Simulation summary

When CaMg15Si8 (F-43m) is calculated with DFT-r2SCAN, the total spin moment per formula unit is 0.00 μB.

We ran DFT-r2SCAN on Cu3SiO4 (I-42m) and found that its total spin moment per formula unit is 1.00 μB.

When Co2AgAl2 (Cm) is calculated with PBEsol+SOC (remark: another spin order may be lower), the total spin moment per formula unit is 1.60 μB.

When MgBa2P2 (Cmc21) is calculated with DFT-HSE06, the total spin moment per formula unit is 0.00 μB.

When W4NbSi10 (I4/mmm) is calculated with DFT-r2SCAN, the total spin moment per formula unit is 0.00 μB.

We ran DFT-r2SCAN on CoCr2Se4 (C2/m) and found that its total spin moment per formula unit is 0.00 μB.

We ran HSE06+D3 on GaInTe2 (R3m) and found that its total spin moment per formula unit is 0.00 μB.

We ran DFT-r2SCAN on PdRhCa (Imma) and found that its total spin moment per formula unit is 0.22 μB.

When Ca2Be3N3F (Cmce) is calculated with DFT-HSE06, the total spin moment per formula unit is 0.00 μB.

When gamma-Co2SiO4 is calculated with r2SCAN+U+rVV10, the total spin moment per formula unit is 6.00 μB.

We ran DFT-HSE06 on SnLi2Rb2O4 (C2/m) and found that its total spin moment per formula unit is 0.00 μB.

When L10 PtCo (P4/mmm) is calculated with DFT (LDA), the total spin moment per formula unit is 2.17 μB.

When Cr2TiNa2O7 (Fmmm) is calculated with PBE+U (remark: another spin order may be lower), the total spin moment per formula unit is 4.00 μB.

We ran DFT-PBEsol on AgCoFe2 (Pmmm) (remark: another spin order may be lower) and found that its total spin moment per formula unit is 7.02 μB.

When Ni5Pd4Fe2Mn (Pmm2) is calculated with LDA (VWN) (remark: another spin order may be lower), the total spin moment per formula unit is 13.98 μB.

We ran r2SCAN+rVV10 on Hg4TlF5 (P4/nmm) and found that its total spin moment per formula unit is 0.00 μB.

We ran PBEsol+U on ReU3O12 (Im-3m) (remark: another spin order may be lower) and found that its total spin moment per formula unit is 1.00 μB.

When PtU (R-3m) is calculated with DFT-HSE06 (remark: another spin order may be lower), the total spin moment per formula unit is 1.33 μB.

We ran DFT-PBEsol on Co2ScBa3O9 (P-3m1) (remark: another spin order may be lower) and found that its total spin moment per formula unit is 3.16 μB.

When Ca5Si3 (P63/mcm) is calculated with DFT-r2SCAN (remark: the magnetic order is undecided), the total spin moment per formula unit is 0.3 μB.

We ran DFT-r2SCAN on Ag2CoMn3O8 (R3m) and found that its total spin moment per formula unit is 0.00 μB.

When W3Mo3Co4Be2C2 (F-43m) is calculated with DFT-PBEsol, the total spin moment per formula unit is 2.7 μB.

When L10 PtFe is calculated with DFT-HSE06, the total spin moment per formula unit is 3.73 μB.

When Ac2BaO4 (I-42d) is calculated with DFT-r2SCAN, the total spin moment per formula unit is 0.00 μB.